crystal, symmetry, theory, bulk elastic modulus [GPa], observed
beta-tridymite SiO2, P63/mmc, DFT (r2SCAN), 158, "SiO2 (amorphous, vitreous silica): bulk modulus 37.4 GPa (298 K)"